Calculated properties

Crystal  Symmetry  System  Method  Remark  Result
gallium nitride  -  zinc–manganese complex (Zn_Ga–Mn_Ga)  hybrid DFT (HSE06)  -  binding energy (isolated defects minus complex) for Fermi energy at the valence band edge 0.74 eV; binding energy (isolated defects minus complex) for Fermi energy at mid-gap 0.19 eV; binding energy (isolated defects minus complex) for Fermi energy at the conduction band edge -0.49 eV; binding energy (isolated defects minus complex) for neutral pair from neutral constituents 1.18 eV
Zn3BeS4  I-42m  (102) surface  DFT (r2SCAN)  -  surface IP 6.44 eV
Al2AuY2  P4/mbm  -  DFT (r2SCAN)  -  avg. Im ε_inter for λ from 800 to 2500 nm 25
VKFr2F6  R-3m  -  r2SCAN+U  -  energy above hull (E_hull) 0.0 meV atom⁻¹; calculated density 5.65 g/cm3; formation energy per atom including spin-orbit coupling -3.163 eV/atom
MgBaB2O5  P2_1/c  -  DFT (r2SCAN)  -  effective mass of electrons 0.54 m_0
Ga3CoTi12  Pmm2  -  DFT (r2SCAN)  -  max. atomic-sphere spin moment ms 1.48 Bohr magnetons
RhLaBaO4  I4mm  -  hybrid DFT (HSE06)  -  calculated Eg^dir 2.51 eV; calculated electronic band gap Eg with SOC included 1.56 eV; calculated minimum vertical band gap in the presence of SOC 2.47 eV
Sr3Rh4Sn4  I-43m  -  DFT (r2SCAN)  -  mean atomic volume 24.2 Å³ per atom
film of hexagonal Nb3Te4(10-10) on rhombohedral LaAlO3(10-14)  -  -  r2SCAN+rVV10  -  minimum distance across the interface d_min 1.92 Å; interface dipole Δ 0.478 eV
FeBPO6H2  P3_221  -  r2SCAN+U  -  fractional change in magnetic moment per fractional change in volume 0.00; bulk modulus under hydrostatic loading 94.8 GPa
Cr3Si-type SnMo3  -  -  DFT (r2SCAN)  -  incompressibility 231 GPa
Ru6ScP4  P-6m2  -  DFT (r2SCAN)  -  mean atomic volume 13.6 Å³ per atom
Bi3CaO7  Pnma  -  DFT (r2SCAN)  -  6s-projected electron count per Bi site in the occupied bands 1.4; Bi 6s-band center vs. EF (occupied states) -8.65 eV; 6p-projected electron count per Bi site in the occupied bands 1.2; Bi 6p-band center vs. EF (occupied states) -4.02 eV; 2p-projected electron count per O site in the occupied bands 5.0; O 2p-band center vs. EF (occupied states) -2.56 eV
GaSiSbTe  P-6m2  -  hybrid DFT (HSE06)  -  calculated band-gap energy 0.53 eV
AlCdAsSe  R3m  -  r2SCAN+rVV10 and r2SCAN  -  Frohlich constant for electrons 0.271; electron polaron binding energy 8.5 meV; polaron mass for electrons 0.12 m_0; hole Fröhlich coupling constant 0.572; binding energy of the hole polaron 18 meV; m_pol (holes) 0.57 m_0
Ge3SiO8  P3221  Al on Si's site  r2SCAN with HSE06 band edges  further charges may be stable  charge-state transition level (0/−1) referenced to the VBM 2.24 eV; charge-state transition level (0/−1) under the CBM 3.61 eV
Be5Rh6Ta  Immm  -  DFT (r2SCAN)  -  density of states at the Fermi level 0.22 per eV per atom
Mn2YGe2  I4/mmm  neutral yttrium vacancy defect (Vac_Y), 25-atom simulation cell, with respect to the elemental phases  SCAN  doubtful: it includes the strain energy of another functional's geometry  energy of formation 4.10 eV
RbHI2  I4/mcm  -  DFT (r2SCAN)  -  direction-averaged hole mass mh (harmonic mean) 0.882 m_0; G_VRH 5.33 GPa; E_VRH 13.57 GPa; stiffness matrix element C11 19.88 GPa; stiffness matrix element C12 9.73 GPa; stiffness matrix element C13 5.85 GPa
Sr2Ca2Mg  I4/mmm  -  DFT (r2SCAN)  -  total e–ph coupling constant 0.25; relative contribution of the three lowest phonon branches to λ 32 %; superconducting Tc 0.00 K; superconducting critical temperature Tc (anisotropic calculation) 0.00 K; renormalized Sommerfeld coefficient γ0(1 + λep) 18 mJ/(K² mol of formula units); density of states at the Fermi level for both spins 1.25 per eV per atom
amorphous Mo31W19Si10B40 (at.%)  -  -  DFT (r2SCAN)  a learned potential made the glass  Kubo–Greenwood ρdc at 300 K 179 μΩ cm
Ga2Ni2MgY  P-3m1  -  DFT (r2SCAN)  -  4d-projected electron count per Y site in the occupied bands 2.0; Y 4d-band center vs. EF (occupied states) -2.23 eV; 3d-projected electron count per Ni site in the occupied bands 8.9; Ni 3d-band center vs. EF (occupied states) -1.82 eV; 4s-projected electron count per Ga site in the occupied bands 1.3; Ga 4s-band center vs. EF (occupied states) -6.78 eV
CsNa2Be6(BO3)5  C2  -  DFT (r2SCAN)  -  calculated electronic band gap Eg in the nonpolar reference state 4.34 eV
HfSc3N4  Pm-3m  wavelength: 633, thickness: 10  DFT (r2SCAN)  -  smallest principal plasma frequency ħω_p 5.08 eV; ratio of the two largest principal plasma energies (smaller/larger) 1; width of the transparency window above the lowest plasmon 0.73 eV; reflectance R at λ = 633 nm 2 %; plasmonic quality factor −ε1/ε2 at 633 nm 0.00; lightness in CIE L*a*b* colour space 35
Bi2Sr2O7  Imma  mobile holes (h⁺)  r2SCAN + SOC  The undoped crystal's own electrons and holes change the coefficient by 10 μV/K or more up to 10¹⁸ per cm³ at 600 K and up to 10¹⁹ at 900 K, and the second set's often at heavier doping and lower temperature too. Those values, of which some even have their sign reversed, hang on the gap, and on giving electrons and holes the same relaxation time. r2SCAN usually makes a gap too narrow. HSE06 gives these bands a gap of 1.71 eV  absolute Seebeck coefficient S(T = 600 K) at doping level N = 1e+18 cm⁻³ 734 μV/K; absolute Seebeck coefficient S(T = 600 K) at doping level N = 1e+19 cm⁻³ 560 μV/K; absolute Seebeck coefficient S(T = 600 K) at doping level N = 1e+20 cm⁻³ 362 μV/K; absolute Seebeck coefficient S(T = 600 K) at doping level N = 1e+21 cm⁻³ 168 μV/K
2H-molybdenum ditelluride  -  mobile holes (h⁺)  HSE06 + SOC  -  absolute Seebeck coefficient S(T = 300 K) at doping level N = 1e+18 cm⁻³ 577 μV/K; absolute Seebeck coefficient S(T = 300 K) at doping level N = 1e+19 cm⁻³ 380 μV/K; absolute Seebeck coefficient S(T = 300 K) at doping level N = 1e+20 cm⁻³ 194 μV/K; absolute Seebeck coefficient S(T = 300 K) at doping level N = 1e+21 cm⁻³ 50 μV/K
Bi2Si3O9  P6_3/m  for T = 600 K  DFT (r2SCAN)  -  phonon thermal conductivity 1.6 W m-1 K-1; phonon thermal conductivity of the isotopically pure crystal 1.6 W m-1 K-1; κL at 100 nm grain size 1.3 W m-1 K-1; lattice thermal diffusivity 0.60 mm²/s; volumetric heat capacity at constant volume 2.64 MJ/(m³ K); heat-capacity-weighted phonon–phonon linewidth in per cent of frequency 5.0
Co2Bi11O20  P1  -  hybrid DFT (HSE06)  -  magnitude of the largest Co magnetic moment within atomic spheres 3.01 Bohr magnetons; magnitude of the largest O magnetic moment within atomic spheres 0.45 Bohr magnetons
Ba3YInS6  R-3c  at 600 K  r2SCAN+rVV10  -  50% quantile of the κL-weighted phonon frequency distribution 36 cm-1; 90% quantile of the κL-weighted phonon frequency distribution 151 cm-1
amorphous Si0.92B0.08O0.15N1.21  -  -  DFT (r2SCAN)  a learned potential made the glass  ε(0) 8.001
1L-PdSe2 supported on HfSiS  -  -  r2SCAN+rVV10  -  work of separation without relaxation 0.282 J m-2; height of the monolayer above the substrate surface 3.092 Å; WF of the contact 4.765 eV; E_vac(with sheet) − E_vac(without sheet) -0.012 eV
ScY3O6  Cmc2_1  -  DFT (r2SCAN)  -  static k value 15.9